DFT results

* PtS2 (platinum disulphide) (P63mc): DFT-LDA cell volume (6 atoms) 108.0 Å³
* In6P5As (Cm): MACE-MPA-0 (machine-learned potential) cell volume 647.3 Å³, number of formula units Z 2
* Bi3Ba2Na8Sb (Pm): PET-MAD-S 1.6 (machine-learned potential) cell volume 454.4 Å³, number of atoms in the cell 14
* tetragonal BaTiO3 (P4mm): DFT (PBE) cell volume (5 atoms) 67.52 Å³, volume per atom 13.50 Å³
* ScH2Cl (P6/mmm): DFT (PBEsol) cell volume 51.93 Å³, number of atoms in the cell 4, volume per atom 12.98 Å³
* Li6CS (P-6m2): DFT (PBE) cell volume 101.2 Å³, number of atoms in the cell 8, volume per atom 12.65 Å³
* LiNaSe (Pnma): r2SCAN meta-GGA cell volume 233.2 Å³, number of atoms in the cell 12
* FeMn3Ni3 (R3m): PET-MAD-S 1.6 (machine-learned potential) cell volume (hexagonal axes) 216.6 Å³, number of formula units Z 3, volume per atom 10.32 Å³
* Al5ScN6 (P31m): r2SCAN meta-GGA cell volume 131.7 Å³, number of atoms in the cell 12, volume per atom 10.98 Å³
* In2C (P63/mmc): HISS cell volume (6 atoms) 110.0 Å³, volume per atom 18.34 Å³
* Sc2Hf2Zr (R-3m): r2SCAN meta-GGA cell volume (hexagonal axes) 350.7 Å³, number of formula units Z 3
* Ti3SnO8 (Immm): rigid-ion Morse (force field) cell volume (Z = 2) 260.2 Å³
* Mg2Zn2SeTe3 (R3m): r2SCAN meta-GGA cell volume (hexagonal axes) 703.3 Å³, number of formula units Z 3, volume per atom 29.31 Å³
* PbSi5N8 (F-43m): DFT (PBEsol) cell volume (56 atoms) 522.9 Å³
* Au3Mg5 (I4/mcm): r2SCAN meta-GGA cell volume (32 atoms) 599.0 Å³
* Ni4B3 (C2/c): r2SCAN meta-GGA cell volume 233.5 Å³, number of formula units Z 4
* Pt7Ni5 (Pmm2): r2SCAN meta-GGA cell volume (Z = 1) 164.2 Å³, volume per atom 13.68 Å³
* TaTiMo2 (C2/m): AM05 cell volume (8 atoms) 126.8 Å³, volume per atom 15.85 Å³
* WNbPt2 (Cmmm): r2SCAN meta-GGA cell volume 125.8 Å³, number of atoms in the cell 8
* AlNiLa2O6 (R-3): r2SCAN meta-GGA cell volume (hexagonal axes) 333.9 Å³, number of formula units Z 3
* Zn2CdS2Se (Imm2): PBEsol+U cell volume (12 atoms) 255.0 Å³
* Tl2IBr (P4/mmm): SevenNet-0 (machine-learned potential) cell volume 167.8 Å³, number of formula units Z 1, volume per atom 41.94 Å³
* GaCdICl4 (C2/m): r2SCAN+rVV10 cell volume 828.2 Å³, number of formula units Z 4
* YbAc2S4 (I-42d): r2SCAN meta-GGA cell volume 703.9 Å³, number of formula units Z 4, volume per atom 25.14 Å³
* InCu2SbO6 (R3): PET-OMat-S (machine-learned potential) cell volume (hexagonal axes, 30 atoms) 348.0 Å³
* SbTe2F6 (P-1): r2SCAN+rVV10 cell volume (Z = 2) 332.8 Å³
* vacancy-ordered double perovskite cesium hexabromotellurate(IV): revTPSS cell volume (Z = 4) 1397 Å³
* GeSi7C2 (Cm): GFN1-xTB (tight binding) cell volume 358.3 Å³, number of atoms in the cell 20
* AgYP (P-6m2): DFT-LDA cell volume (3 atoms) 56.47 Å³
* Ba3SrIr2O9 (C2/c): r2SCAN meta-GGA cell volume (Z = 4) 925.2 Å³
* VCsBr6 (F-43m): DFT (PBEsol) cell volume 1111 Å³, number of formula units Z 4, volume per atom 34.72 Å³
* BiLi2NaI6 (R3): AM05 cell volume (hexagonal axes) 1078 Å³, number of atoms in the cell 30